DFT results

* MoPt2Zn (P4/mmm, no. 123): r²SCAN volume of the conventional unit cell (Z = 1) 58.69 Å³, volume per atom 14.67 Å³
* In2Ga5N4As3 (Cm, no. 8): r²SCAN conventional cell volume 468.0 Å³, number of atoms in the cell 28
* MgNiO2 (Fd-3m): r2SCAN+U unit cell volume (64 atoms) 590.1 Å³
* KLuO2 (R-3m, no. 166): GGA-PBEsol cell volume (hexagonal axes) 180.8 Å³, number of formula units Z 3, volume per atom 15.06 Å³
* Mg4Co5Ru3 (P-6m2, no. 187): r²SCAN cell volume (Z = 1) 171.0 Å³
* Zr2Ti3MoC6 (P4/mmm, no. 123): PET-MAD-S 1.6 (machine-learned potential) volume of the conventional unit cell 134.9 Å³, number of atoms in the cell 12
* ScPb2TaO6 (Pmm2, no. 25): SevenNet-l3i5 (machine-learned potential) unit cell volume (Z = 1) 141.5 Å³
* Na2Ni3O5 (P-1, no. 2): r2SCAN+U unit cell volume 191.6 Å³, number of atoms in the cell 20, volume per atom 9.580 Å³
* ZrMgSi (P-6m2, no. 187): HSE cell volume V (Z = 1) 54.94 Å³
* La4SnSbO (Cmcm): r2SCAN+rVV10 cell volume V 816.8 Å³, number of atoms in the cell 28
* tetragonal platinum monoxide: r2SCAN+rVV10 unit cell volume (4 atoms) 50.96 Å³
* TaSnSe4 (P2/m, no. 10): optB88-vdW volume of the unit cell (Z = 1) 157.5 Å³
* In2SnTeO8 (Cmmm, no. 65): GGA-PBEsol unit cell volume 299.1 Å³, number of atoms in the cell 24
* diphosphorus trioxide (P21, no. 4): r2SCAN+rVV10 unit cell volume 728.5 Å³, number of atoms in the cell 50, volume per atom 14.57 Å³
* CS14 (R-3m, no. 166): r2SCAN+D3(BJ) unit cell volume (hexagonal axes) 1151 Å³, number of formula units Z 3
* CrRh12Ir3 (P4/mmm, no. 123): r²SCAN conventional cell volume (16 atoms) 220.3 Å³, volume per atom 13.77 Å³